Computed values

Formula  Symmetry  Theory  Volume [Å³/atom]
Ag₂KTe₂  P2₁/m, #11  r²SCAN+rVV10  27.8